Calculated properties

We ran r2SCAN+rVV10 on Bi₄Te₃Se₃ in R3m and found that its √⟨u²⟩ per Cartesian component for Bi at 298 K is 0.116 Å, its √⟨u²⟩ per Cartesian component for Te at 298 K is 0.110 Å and its √⟨u²⟩ per Cartesian component for Se at 298 K is 0.105 Å.
When In₂BaP₂ in P2₁/m is calculated with r2SCAN+rVV10, the √⟨u²⟩ per Cartesian component for Ba at 298 K is 0.109 Å, the √⟨u²⟩ per Cartesian component for In at 298 K is 0.099 Å and the √⟨u²⟩ per Cartesian component for P at 298 K is 0.096 Å.
We ran r2SCAN on SrGeF in R3̄m and found that its √⟨u²⟩ per Cartesian component for Sr at 298 K is 0.093 Å, its √⟨u²⟩ per Cartesian component for Ge at 298 K is 0.087 Å and its √⟨u²⟩ per Cartesian component for F at 298 K is 0.107 Å.
We ran r2SCAN on CaO₂H₂-II and found that its √⟨u²⟩ per Cartesian component for Ca at 298 K is 0.088 Å, its √⟨u²⟩ per Cartesian component for O at 298 K is 0.103 Å and its √⟨u²⟩ per Cartesian component for H at 298 K is 0.165 Å.
We ran r2SCAN on B₈O in Cm and found that its √⟨u²⟩ per Cartesian component for B at 298 K is 0.056 Å and its √⟨u²⟩ per Cartesian component for O at 298 K is 0.055 Å.
When NbLi₅O₅ in C2/c is calculated with r2SCAN, the √⟨u²⟩ per Cartesian component for Li at 298 K is 0.111 Å, the √⟨u²⟩ per Cartesian component for Nb at 298 K is 0.066 Å and the √⟨u²⟩ per Cartesian component for O at 298 K is 0.092 Å.
When RbCrUO₆(OH)·H₂O in P2₁/c is calculated with r2SCAN, the √⟨u²⟩ per Cartesian component for Rb at 298 K is 0.183 Å, the √⟨u²⟩ per Cartesian component for Cr at 298 K is 0.120 Å, the √⟨u²⟩ per Cartesian component for U at 298 K is 0.115 Å, the √⟨u²⟩ per Cartesian component for O at 298 K is 0.162 Å and the √⟨u²⟩ per Cartesian component for H at 298 K is 0.214 Å.
We ran r2SCAN on La4O4Se2S in Amm2 and found that its √⟨u²⟩ per Cartesian component for La at 298 K is 0.078 Å, its √⟨u²⟩ per Cartesian component for O at 298 K is 0.088 Å, its √⟨u²⟩ per Cartesian component for Se at 298 K is 0.110 Å and its √⟨u²⟩ per Cartesian component for S at 298 K is 0.111 Å.
We ran r2SCAN+U on CrCaF₅ in C2/c and found that its √⟨u²⟩ per Cartesian component for Ca at 298 K is 0.084 Å, its √⟨u²⟩ per Cartesian component for Cr at 298 K is 0.074 Å and its √⟨u²⟩ per Cartesian component for F at 298 K is 0.138 Å.
When Na2Cr2TiS6 in C2/m is calculated with r2SCAN, the √⟨u²⟩ per Cartesian component for Na at 298 K is 0.135 Å, the √⟨u²⟩ per Cartesian component for Cr at 298 K is 0.086 Å, the √⟨u²⟩ per Cartesian component for Ti at 298 K is 0.109 Å and the √⟨u²⟩ per Cartesian component for S at 298 K is 0.091 Å.
We ran r2SCAN+rVV10 on ZnSr₂AsP in Cmc2₁ and found that its √⟨u²⟩ per Cartesian component for Sr at 298 K is 0.099 Å, its √⟨u²⟩ per Cartesian component for Zn at 298 K is 0.112 Å, its √⟨u²⟩ per Cartesian component for As at 298 K is 0.090 Å and its √⟨u²⟩ per Cartesian component for P at 298 K is 0.094 Å.
When AlB2-type ZrB2 in P6/mmm is calculated with r2SCAN, the √⟨u²⟩ per Cartesian component for Zr at 298 K is 0.044 Å and the √⟨u²⟩ per Cartesian component for B at 298 K is 0.058 Å.
When CdK₆F₈ in Fm3̄m is calculated with r2SCAN, the √⟨u²⟩ per Cartesian component for K at 298 K is 0.133 Å, the √⟨u²⟩ per Cartesian component for Cd at 298 K is 0.108 Å and the √⟨u²⟩ per Cartesian component for F at 298 K is 0.131 Å.
When SrCaC₂O₆ in Pmc2₁ is calculated with r2SCAN, the √⟨u²⟩ per Cartesian component for Sr at 298 K is 0.087 Å, the √⟨u²⟩ per Cartesian component for Ca at 298 K is 0.093 Å, the √⟨u²⟩ per Cartesian component for C at 298 K is 0.087 Å and the √⟨u²⟩ per Cartesian component for O at 298 K is 0.112 Å.
We ran r2SCAN+U on BaFe₂P₄O₁₄ in C2/c and found that its √⟨u²⟩ per Cartesian component for Ba at 298 K is 0.130 Å, its √⟨u²⟩ per Cartesian component for Fe at 298 K is 0.072 Å, its √⟨u²⟩ per Cartesian component for P at 298 K is 0.071 Å and its √⟨u²⟩ per Cartesian component for O at 298 K is 0.098 Å.
We ran r2SCAN on BaB₂S₆ in Cmce and found that its √⟨u²⟩ per Cartesian component for Ba at 298 K is 0.153 Å, its √⟨u²⟩ per Cartesian component for B at 298 K is 0.110 Å and its √⟨u²⟩ per Cartesian component for S at 298 K is 0.117 Å.
We ran r2SCAN+rVV10 on Bi₂BaF₁₂ in P1̄ and found that its √⟨u²⟩ per Cartesian component for Ba at 298 K is 0.114 Å, its √⟨u²⟩ per Cartesian component for Bi at 298 K is 0.103 Å and its √⟨u²⟩ per Cartesian component for F at 298 K is 0.140 Å.
When srebrodolskite (Fe₂Ca₂O₅) is calculated with r2SCAN+U, the √⟨u²⟩ per Cartesian component for Ca at 298 K is 0.088 Å, the √⟨u²⟩ per Cartesian component for Fe at 298 K is 0.071 Å and the √⟨u²⟩ per Cartesian component for O at 298 K is 0.087 Å.
When CaPd(CO3)2 in R-3 is calculated with r2SCAN, the √⟨u²⟩ per Cartesian component for Ca at 298 K is 0.089 Å, the √⟨u²⟩ per Cartesian component for Pd at 298 K is 0.079 Å, the √⟨u²⟩ per Cartesian component for C at 298 K is 0.086 Å and the √⟨u²⟩ per Cartesian component for O at 298 K is 0.105 Å.
When SrRbCl₃ in Pnma is calculated with r2SCAN+rVV10, the √⟨u²⟩ per Cartesian component for Rb at 298 K is 0.199 Å, the √⟨u²⟩ per Cartesian component for Sr at 298 K is 0.139 Å and the √⟨u²⟩ per Cartesian component for Cl at 298 K is 0.198 Å.
When RhCrAs in P6̄2m is calculated with r2SCAN, the √⟨u²⟩ per Cartesian component for Cr at 298 K is 0.086 Å, the √⟨u²⟩ per Cartesian component for Rh at 298 K is 0.074 Å and the √⟨u²⟩ per Cartesian component for As at 298 K is 0.072 Å.
We ran r2SCAN on ZnSm₂BaO₅ in Pnma and found that its √⟨u²⟩ per Cartesian component for Ba at 298 K is 0.095 Å, its √⟨u²⟩ per Cartesian component for Sm at 298 K is 0.064 Å, its √⟨u²⟩ per Cartesian component for Zn at 298 K is 0.075 Å and its √⟨u²⟩ per Cartesian component for O at 298 K is 0.091 Å.
When NaCl-type YSb is calculated with r2SCAN+rVV10, the √⟨u²⟩ per Cartesian component for Y at 298 K is 0.086 Å and the √⟨u²⟩ per Cartesian component for Sb at 298 K is 0.082 Å.
We ran r2SCAN+rVV10 on TlYSe2 in R-3m and found that its √⟨u²⟩ per Cartesian component for Tl at 298 K is 0.148 Å, its √⟨u²⟩ per Cartesian component for Y at 298 K is 0.094 Å and its √⟨u²⟩ per Cartesian component for Se at 298 K is 0.098 Å.